We ran HISS on ZnSrLiF$_{6}$ in P312 (+1.5% biaxial strain parallel to (0001)) and found that its lowest optical phonon at the zone centre (negative if imaginary) is -1390 cm⁻¹. When In3Al2P2Sb3 in R3m (+1.5% biaxial strain in the (0001) plane) is calculated with SevenNet-0 (machine-learned potential), the lowest optical phonon at the zone centre (negative if imaginary) is 28.38 cm⁻¹. We ran r²SCAN+D3(BJ) on tetragonal scheelite bismuth vanadate and found that its lowest optical phonon at the zone centre (negative if imaginary) is 63.67 cm⁻¹, its mean electronic relative permittivity is 6.500, its long-wavelength refractive index (mean over directions) is 2.550 and its birefringence (extraordinary less ordinary index) is -0.202. Experimentally, BiVO4 (phase not stated) has a refractive index of 2.45 (single crystal, at 670 nm, mean refractive index). We ran GGA-PBEsol on MgBa$_{2}$S$_{2}$Cl$_{2}$ in I4/mmm and found that its lowest optical phonon at the zone centre (negative if imaginary) is 35.51 cm⁻¹, its mean electronic relative permittivity is 4.152 and its long-wavelength refractive index (mean over directions) is 2.038. When Nb$_{2}$Hf$_{2}$N$_{3}$ in I4/mmm is calculated with GGA-PBEsol, the lowest optical phonon at the zone centre (negative if imaginary) is 135.3 cm⁻¹, the resistivity from phonons at 300 K (in the basal plane) is 22.80 μΩ cm, the resistivity from phonons at 300 K (along c) is 21.66 μΩ cm, the electron-phonon coupling constant λ is 0.511 and the electrons' mean free path at 300 K is 5.627 nm. When In3Ge in I4/mmm is calculated with HSE (remark: doubtful: it relaxed to a cell whose proportions differ from the given one's by over 8%), the lowest optical phonon at the zone centre (negative if imaginary) is 32.70 cm⁻¹. When ordered BBr$_{0.5}$I$_{2.5}$ in Pm (under 8 GPa) is calculated with r²SCAN+D3(BJ), the lowest optical phonon at the zone centre (negative if imaginary) is 56.16 cm⁻¹. When Ca3S2Te in P-3m1 (-1.5% biaxial strain in the (0001) plane) is calculated with PET-OMat-S (machine-learned potential), the lowest optical phonon at the zone centre (negative if imaginary) is 90.19 cm⁻¹, the mean lattice thermal conductivity at 300 K is 5.280 W/(m K), the lattice thermal conductivity across the c axis at 300 K is 5.803 W/(m K), the lattice thermal conductivity along the c axis at 300 K is 4.233 W/(m K) and the mean lattice thermal conductivity at 300 K with a single isotope of each element is 5.437 W/(m K). When Zn$_{5}$HgCdTe$_{7}$ in R3m is calculated with MACE-MPA-0+D3(BJ) (machine-learned potential), the lowest optical phonon at the zone centre (negative if imaginary) is 16.15 cm⁻¹. We ran GGA-PBEsol on ZnCdMgO$_{3}$ in P3m1 and found that its lowest optical phonon at the zone centre (negative if imaginary) is 46.60 cm⁻¹, its mean lattice thermal conductivity at 300 K is 15.44 W/(m K), its lattice thermal conductivity across the c axis at 300 K is 19.24 W/(m K), its lattice thermal conductivity along the c axis at 300 K is 7.844 W/(m K) and its mean lattice thermal conductivity at 300 K with a single isotope of each element is 16.38 W/(m K). When Ag$_{5}$Rh in P4/mmm is calculated with r²SCAN, the lowest optical phonon at the zone centre (negative if imaginary) is 53.23 cm⁻¹. We ran HSE on calcium disulfide (CaS$_{2}$) in Immm and found that its lowest optical phonon at the zone centre (negative if imaginary) is 140.8 cm⁻¹. We ran GGA-PBEsol on strontium indium sulfide (SrIn$_{2}$S$_{4}$) in I422 and found that its lowest optical phonon at the zone centre (negative if imaginary) is 51.84 cm⁻¹, its mean electronic relative permittivity is 5.958, its long-wavelength refractive index (mean over directions) is 2.441 and its birefringence (extraordinary less ordinary index) is 0.324. When WTiSi in P4/nmm (same cell size and shape as TiVSi) is calculated with HISS, the lowest optical phonon at the zone centre (negative if imaginary) is 157.9 cm⁻¹. We ran r²SCAN on wurtzite-kesterite ZnAg$_{2}$SiS$_{4}$ (+3% biaxial strain parallel to (010)) and found that its lowest optical phonon at the zone centre (negative if imaginary) is 28.90 cm⁻¹, its mean electronic relative permittivity is 5.776 and its long-wavelength refractive index (mean over directions) is 2.403. We ran r²SCAN on CuPtCo$_{2}$ in P4mm and found that its lowest optical phonon at the zone centre (negative if imaginary) is 114.0 cm⁻¹. When Sr$_{3}$Ba$_{3}$P$_{3}$ICl$_{2}$ in Cm (-3.6% biaxial strain parallel to (001), zero out-of-plane strain) is calculated with GGA-PBEsol, the lowest optical phonon at the zone centre (negative if imaginary) is 61.68 cm⁻¹. When gallium niobate (GaNbO$_{4}$) in F$\bar{4}$3m is calculated with SevenNet-0 (machine-learned potential), the lowest optical phonon at the zone centre (negative if imaginary) is 44.66 cm⁻¹. When Cu$_{3}$Ru$_{2}$Mo$_{3}$ in P$\bar{4}$m2 is calculated with PET-OMat-S (machine-learned potential), the lowest optical phonon at the zone centre (negative if imaginary) is 100.9 cm⁻¹. We ran r²SCAN on GaCuMg$_{4}$ in I422 (-1.5% biaxial strain parallel to (100)) and found that its lowest optical phonon at the zone centre (negative if imaginary) is 114.7 cm⁻¹. When CuRhTi in C2/c (+1.5% biaxial strain parallel to (010)) is calculated with HSE, the lowest optical phonon at the zone centre (negative if imaginary) is 57.17 cm⁻¹. When Al$_{3}$GaN$_{3}$P in Amm2 (under 3 GPa) is calculated with GGA-PBEsol, the lowest optical phonon at the zone centre (negative if imaginary) is 85.63 cm⁻¹. When Al2Ga2P2BiSb in Pmm2 is calculated with GGA-PBEsol, the lowest optical phonon at the zone centre (negative if imaginary) is 44.91 cm⁻¹. When InCuTi$_{2}$ in P4/mmm is calculated with GGA-PBEsol, the lowest optical phonon at the zone centre (negative if imaginary) is 104.3 cm⁻¹.